tribarium diarsenate (Ba3(AsO4)2) (space group R-3m) was studied in r2SCAN, quasi-harmonic to first order, at constant pressure, with the electrons' part, if any, where its heat capacity at constant pressure at 300 K by r2SCAN equals 261 J/(mol K). Experiment gives it a heat capacity of 257.2 J/(mol K) (298.15 K).
Within r²SCAN, rubidium dysprosium double sulfate (RbDy(SO4)2) (space group Pnna) is found to have a vibrational entropy (50 K) of 25 J/(mol K), a vibrational entropy (100 K) of 77 J/(mol K), a vibrational entropy (200 K) of 166 J/(mol K), a vibrational entropy (298 K) of 238 J/(mol K), a vibrational entropy (600 K) of 398 J/(mol K) and a vibrational entropy (1000 K) of 538 J/(mol K).
CaMg2CuAu4 (space group R-3m) was studied in r²SCAN, where its energy above hull equals 89 meV/atom, its cohesive energy equals 3.39 eV/atom, its states at Fermi level equals 0.29 per eV per atom, its unenhanced Sommerfeld coefficient equals 5.52 mJ/(mol K²), its density equals 10.31 g/cm³ and its formation energy with spin-orbit coupling equals -0.510 eV/atom.
Within r²SCAN, ScMn3Ge2 (space group P63/mmc) is found to have an energy above hull of 66 meV/atom, a cohesive energy of 3.95 eV/atom, a states at Fermi level of 0.58 per eV per atom, an unenhanced Sommerfeld coefficient of 8.22 mJ/(mol K²) and a density of 6.00 g/cm³.
Zr2Rh6B (space group Fm-3m) was studied in r²SCAN, where its energy above hull equals 0.0 meV/atom, its cohesive energy equals 6.46 eV/atom, its states at Fermi level equals 0.66 per eV per atom, its unenhanced Sommerfeld coefficient equals 14.04 mJ/(mol K²) and its density equals 10.46 g/cm³.
Within PBEsol+DMFT, Co2PtNi (space group I4/mmm) (-1% biaxial strain in the (100) plane) is found to have an electronic heat capacity coefficient γ of 65.76 mJ/(mol K²).
Y2CuZn (space group P4/mmm) was studied in r²SCAN, where its energy above hull equals 20 meV/atom, its cohesive energy equals 3.70 eV/atom, its states at Fermi level equals 0.62 per eV per atom, its unenhanced Sommerfeld coefficient equals 5.88 mJ/(mol K²) and its density equals 5.87 g/cm³.
Ta3Mo (space group C2/m) was studied in PBEsol+DMFT, where its electronic heat capacity coefficient γ equals 9.588 mJ/(mol K²).
Within r²SCAN, Sr2Zn2Al (space group Immm) is found to have an energy above hull of 0.0 meV/atom, a cohesive energy of 2.28 eV/atom, a states at Fermi level of 0.59 per eV per atom, an unenhanced Sommerfeld coefficient of 6.95 mJ/(mol K²) and a density of 4.18 g/cm³.
Ti4O (space group Pmmm) was studied in r²SCAN, where its energy above hull equals 16 meV/atom, its cohesive energy equals 5.53 eV/atom, its states at Fermi level equals 0.66 per eV per atom, its unenhanced Sommerfeld coefficient equals 7.80 mJ/(mol K²) and its density equals 4.88 g/cm³.
Within r²SCAN, doubly substituted Ni13In9 (Ni → Co at 1 of 13 Ni sites, In → Pb at 1 of 9 In sites) is found to have a volume change on forming from the elements of -14.49 %, a heat of formation of -0.0694 eV/atom and an energy above competing phases of 0.0923 eV/atom.
Within r²SCAN, KBO2 (space group R-3c) is found to have an isochoric heat capacity (50 K) of 17.2 J/(mol K), an isochoric heat capacity (100 K) of 36.8 J/(mol K), an isochoric heat capacity (200 K) of 54.4 J/(mol K), an isochoric heat capacity (298 K) of 65.2 J/(mol K), an isochoric heat capacity (600 K) of 84.0 J/(mol K) and an isochoric heat capacity (1000 K) of 92.8 J/(mol K). As measured, KBO2 (R-3c) has a heat capacity of 67.04 J/(mol K) (298 K).
FeRhAl2 (space group P4/mmm) was studied in PBEsol+DMFT, where its electronic heat capacity coefficient γ equals 11.388 mJ/(mol K²).
Within r2SCAN+rVV10, AgNb4S8 (space group R3m) is found to have an energy above hull of 8 meV/atom, a cohesive energy of 5.36 eV/atom, a states at Fermi level of 0.43 per eV per atom, an unenhanced Sommerfeld coefficient of 13.0 mJ/(mol K²) and a density of 4.93 g/cm³.
ordered Sc0.5In0.5N (space group I41/amd) was studied in PET-OMAD-S (machine-learned potential), where its lowest optical phonon at the zone centre (negative if imaginary) equals 144.2 cm⁻¹, its mean linear thermal expansion coefficient at 300 K equals 9.624 10⁻⁶/K, its thermal expansion coefficient across the c axis at 300 K equals 9.146 10⁻⁶/K, its thermal expansion coefficient along the c axis at 300 K equals 10.58 10⁻⁶/K, its mean Grüneisen parameter at 300 K equals 1.825 and its heat capacity at constant pressure at 300 K equals 41.18 J/(mol K).
ScMg4 (space group I4/m) was studied in r²SCAN, where its energy above hull equals 58 meV/atom, its cohesive energy equals 2.14 eV/atom, its states at Fermi level equals 0.65 per eV per atom, its unenhanced Sommerfeld coefficient equals 7.65 mJ/(mol K²) and its density equals 2.05 g/cm³.
β-Cr2N (space group P-31m) was studied in PBEsol+DMFT, where its electronic heat capacity coefficient γ equals 12.042 mJ/(mol K²).
2H delafossite copper(I) aluminate (CuAlO2) was studied in r²SCAN, where its isochoric heat capacity (50 K) equals 9.6 J/(mol K), its isochoric heat capacity (100 K) equals 24.0 J/(mol K), its isochoric heat capacity (200 K) equals 51.6 J/(mol K), its isochoric heat capacity (298 K) equals 70.0 J/(mol K), its isochoric heat capacity (600 K) equals 90.4 J/(mol K) and its isochoric heat capacity (1000 K) equals 96.0 J/(mol K).
Sc3RhIn2 (space group P4/mmm) was studied in PBEsol+DMFT, where its electronic heat capacity coefficient γ equals 10.056 mJ/(mol K²).
Within r²SCAN, Au5Bi (space group Cmmm) is found to have an energy above hull of 89 meV/atom, a cohesive energy of 3.15 eV/atom, a states at Fermi level of 0.33 per eV per atom, an unenhanced Sommerfeld coefficient of 4.62 mJ/(mol K²), a density of 16.97 g/cm³ and a formation energy with spin-orbit coupling of 0.136 eV/atom.
Within r²SCAN, CeIr2B2C (space group I4/mmm) is found to have an energy above hull of 4 meV/atom, a cohesive energy of 7.05 eV/atom, a states at Fermi level of 0.31 per eV per atom, an unenhanced Sommerfeld coefficient of 4.38 mJ/(mol K²), a density of 12.15 g/cm³ and a formation energy with spin-orbit coupling of -0.678 eV/atom.
ordered ZrGe0.5Si0.5 (space group P21/m) was studied in r²SCAN, where its energy above hull equals 0.0 meV/atom, its cohesive energy equals 5.91 eV/atom, its states at Fermi level equals 0.20 per eV per atom, its unenhanced Sommerfeld coefficient equals 0.94 mJ/(mol K²) and its density equals 6.45 g/cm³.
Zr3TaGa2 (space group Fmm2) was studied in r²SCAN, where its energy above hull equals 56 meV/atom, its cohesive energy equals 5.58 eV/atom, its states at Fermi level equals 0.71 per eV per atom, its unenhanced Sommerfeld coefficient equals 10.08 mJ/(mol K²), its density equals 8.53 g/cm³ and its formation energy with spin-orbit coupling equals -0.463 eV/atom.
Within r²SCAN, Y2Mg3Cu (space group R-3m) is found to have an energy above hull of 80 meV/atom, a cohesive energy of 2.95 eV/atom, a states at Fermi level of 0.62 per eV per atom, an unenhanced Sommerfeld coefficient of 8.70 mJ/(mol K²) and a density of 3.74 g/cm³.
Within r2SCAN, quasi-harmonic to first order, at constant pressure, with the electrons' part, if any, Pd2As (space group Cmc21) is found to have a heat capacity at constant pressure at 300 K by r2SCAN of 73.2 J/(mol K).
Within r²SCAN, MgCu5 (space group Cmmm) is found to have an energy above hull of 48 meV/atom, a cohesive energy of 3.55 eV/atom, a states at Fermi level of 0.29 per eV per atom, an unenhanced Sommerfeld coefficient of 4.14 mJ/(mol K²) and a density of 7.63 g/cm³.
Ca11Au4Sn9 (space group Cmmm) was studied in r²SCAN, where its energy above hull equals 52 meV/atom, its cohesive energy equals 3.48 eV/atom, its states at Fermi level equals 0.37 per eV per atom, its unenhanced Sommerfeld coefficient equals 20.6 mJ/(mol K²), its density equals 6.03 g/cm³ and its formation energy with spin-orbit coupling equals -0.735 eV/atom.
Within r²SCAN, NbV4Fe5 (space group P4/mmm) is found to have an energy above hull of 79 meV/atom, a cohesive energy of 4.87 eV/atom, a states at Fermi level of 0.77 per eV per atom, an unenhanced Sommerfeld coefficient of 18.2 mJ/(mol K²) and a density of 7.33 g/cm³.
Within r2SCAN+rVV10, CLYC (caesium lithium yttrium chloride) (Cs2LiYCl6) is found to have an isochoric heat capacity (50 K) of 109 J/(mol K), an isochoric heat capacity (100 K) of 180 J/(mol K), an isochoric heat capacity (200 K) of 226 J/(mol K), an isochoric heat capacity (298 K) of 238 J/(mol K), an isochoric heat capacity (600 K) of 247 J/(mol K) and an isochoric heat capacity (1000 K) of 248 J/(mol K).
YZr2Zn3 (space group P4/mmm) was studied in r²SCAN, where its energy above hull equals 23 meV/atom, its cohesive energy equals 3.64 eV/atom, its states at Fermi level equals 0.58 per eV per atom, its unenhanced Sommerfeld coefficient equals 8.16 mJ/(mol K²) and its density equals 6.60 g/cm³.
Within r²SCAN, Ta2V3Mn (space group R-3m) is found to have an energy above hull of 0.0 meV/atom, a cohesive energy of 5.72 eV/atom, a states at Fermi level of 0.39 per eV per atom, an unenhanced Sommerfeld coefficient of 5.52 mJ/(mol K²), a density of 10.93 g/cm³ and a formation energy with spin-orbit coupling of -0.194 eV/atom.
Within r2SCAN+rVV10, amorphous Si0.63La0.37O1.275N0.36 (remark: a learned potential made the glass) is found to have a vibrational entropy at 300 K of 2.10 k_B per atom and a zero-point energy of 87.4 meV/atom.